- BaB4N5H (space group Pnma): GGA-PBEsol cell volume per atom 13 A^3/atom
- W3Mo (space group Cm): r²SCAN W 5d electron count per atom (filled states) 4.9, DOS-weighted average of E − E<sub>F</sub> over occupied W 5d states -3.20 eV, Mo 4d electron count per atom (filled states) 5.2, DOS-weighted average of E − E<sub>F</sub> over occupied Mo 4d states -3.13 eV
- intermetallic Sc<sub>2</sub>Pd<sub>5</sub>Pt (space group Pbam, No. 55): r²SCAN N(E<sub>F</sub>) including spin-orbit coupling 0.64 per eV per atom
- intermetallic Ti<sub>2</sub>TaRh<sub>3</sub> (space group P4/mmm, No. 123): r²SCAN mean atoms-in-molecules (AIM) basin volume for Ti 9.3 Å^3, mean atoms-in-molecules (AIM) basin volume for Ta 14.5 Å^3, mean atoms-in-molecules (AIM) basin volume for Rh 18.9 Å^3
- sodium cadmium arsenide (NaCdAs) (space group Pnma, No. 62), Mg-for-Na substitution (Mg<sub>Na</sub>), in the growth regime where the defect forms most readily: r²SCAN with HSE06 band edges charge-state +1 formation energy (E<sub>F</sub> at the VB maximum) 0.25 eV, charge-state 0 formation energy (E<sub>F</sub> at the VB maximum) 0.48 eV
- Sc2Ir5SnB2 (space group P4/mbm), (111) surface: r²SCAN surface energy 2.1 J m-2
- Nb3Fe5Co3Al (space group P3m1): r²SCAN density ρ 8.05 g/cc
- nickel tantalum oxide (NiTaO<sub>4</sub>) (space group P2/c, No. 13), calculated at 600 K: r²SCAN+U phonon frequency at 50% of cumulative κ<sub>lat</sub> (grain size 100 nm) 82 cm^-1, phonon frequency at 90% of cumulative κ<sub>lat</sub> (grain size 100 nm) 323 cm^-1
- cubic Y2O3 (space group Ia-3), Ca on Y's site next to N on O's site: HSE metastable (+4/+3) defect level above the top of the valence band 0.21 eV, metastable (+4/+3) defect level below the bottom of the conduction band 5.45 eV, metastable (+1/0) defect level above the top of the valence band 2.39 eV, metastable donor ionization energy (+1/0) 3.27 eV, metastable acceptor ionization energy (0/-1) 1.91 eV, metastable (0/-1) defect level below the bottom of the conduction band 3.75 eV
- As<sub>2</sub>Se<sub>3</sub> (space group C2/m, No. 12): r²SCAN+rVV10 average net Bader charge per As atom 0.59 e, average net Bader charge per Se atom -0.39 e
- barium scandium fluoride (BaSc<sub>2</sub>F<sub>8</sub>) (space group C2, No. 5): r²SCAN shear modulus G 24 GPa, elastic modulus (E) 62 GPa
- BaTeS2 (space group Imm2): r²SCAN+rVV10 and r²SCAN electron polaron coupling constant α 1.80, electron polaron stabilization energy 41 meV, polaron effective mass m*<sub>p</sub> (electron) 1.7 m0, Fröhlich α (holes) 1.26, hole-polaron binding energy E<sub>b</sub> 28 meV, m* (hole polaron) 0.70 m0
- HfTeO<sub>5</sub> (space group C2/c, No. 15), (001)-oriented surface: r²SCAN (remark: may be polar) surface energy 1.5 J m-2
- intermetallic Ti<sub>2</sub>AgAu (space group P2/m, No. 10), 2/2 superlattice: MACE-MPA-0 (machine-learned potential) Hill-averaged shear modulus G<sub>H</sub> 34.56 GPa, aggregate Young's modulus Y (VRH) 94.56 GPa, Poisson's ratio (Hill) 0.368, polycrystalline longitudinal sound velocity 4.126 km/s, transverse sound velocity v<sub>t</sub> of the polycrystalline aggregate 1.885 km/s, Debye temperature from elastic constants 245.6 K
- calcium indium oxide (Ca<sub>3</sub>In<sub>2</sub>O<sub>6</sub>) (space group Pmc2<sub>1</sub>, No. 26): r²SCAN hydrogenic donor ionization energy E<sub>D</sub> 30.2 meV, hydrogenic donor radius 15.7 Å, static dielectric constant for point-charge screening 15.1
- Na<sub>2</sub>BiAtO<sub>6</sub> (space group P2<sub>1</sub>/c, No. 14): r²SCAN shifted to the HSE06 gap computed onset energy in excess of the band gap E<sub>g</sub> 0.76 eV, threshold energy for direct absorption of 10 per micrometer 1.90 eV, direct optical absorption coefficient α at λ = 589 nm 33 per μm, theoretical maximum power conversion efficiency of a 0.5 μm thick solar cell from direct absorption 13.2 %
- CaLaMg (space group I4mm): r²SCAN absorptive part of the interband relative permittivity at 3 eV 7.6, absorptive part of the interband relative permittivity at 5 eV 2.4
- Bi3InSSeTe4 (space group Cm): r²SCAN+D3(BJ) mean In–neighbor distance (4 nearest neighbors) 2.965 Å, mean Bi–neighbor distance (4 nearest neighbors) 2.971 Å
- KCoMnS3 (space group P21/m): r²SCAN magnitude of the Co quadrupole coupling constant 45.7 MHz, highest NQR transition frequency for Co 9.30 MHz, electric field gradient (EFG) V<sub>zz</sub> at manganese nuclei 0.84 ×10²¹ V/m², η<sub>Q</sub>(Mn) 0.43, magnitude of the Mn quadrupole coupling constant 6.71 MHz, highest NQR transition frequency for Mn 1.94 MHz
- BaSrGdSbO<sub>6</sub> (space group P-1, No. 2): HSE computed smallest direct band-gap energy E<sub>g</sub>,dir 5.68 eV, computed band gap in the presence of spin-orbit coupling 5.61 eV
- intermetallic TiMnGa<sub>2</sub> (space group P4/mmm, No. 123): r²SCAN minimum manganese–gallium bond distance d<sub>min</sub> 2.76 Å, minimum titanium–gallium bond distance d<sub>min</sub> 2.76 Å
- magnesium titanium oxide (MgTi<sub>3</sub>O<sub>6</sub>) (space group R-3, No. 148): r²SCAN+U B/G 1.72, longitudinal sound velocity v<sub>L</sub> 8.24 km/s, transverse elastic wave velocity v<sub>t</sub> 4.72 km/s, Debye velocity 5.24 km/s, T<sub>D</sub> 704 K, theoretical minimum κ<sub>L</sub> 2.0 W/(m·K)
- Zr4Fe2Pt2Sb3As (space group C2): r²SCAN cell volume per atom 20 A^3/atom
- intermetallic FeIr<sub>2</sub>Zn (space group C2/m, No. 12): r²SCAN magnitude of the spin contribution to the iron magnetic moment in the presence of SOC 3.20 Bohr magnetons, magnitude of the spin contribution to the iridium magnetic moment in the presence of SOC 0.32 Bohr magnetons, net spin magnetic moment including spin–orbit interaction 3.75 μB per formula unit